{"compound": "PdAu2Pb2", "space_group": "R-3m", "method": "r²SCAN", "theoretical density [g/cm^3]": 13.41, "energy relative to competing phases [meV atom⁻¹]": 28, "cohesive energy per atom [eV atom⁻¹]": 3.45, "DOS at EF [per eV per atom]": 0.38}
{"compound": "amorphous As34S34Se32", "method": "r2SCAN+rVV10", "remark": "a learned potential made the glass", "density (d) [g/cm^3]": 3.680, "Young's modulus E [GPa]": 14.188, "mean coordination number ⟨r⟩": 2.340, "average bond length d_avg [Å]": 2.334, "formation energy E_f [eV atom⁻¹]": -0.032}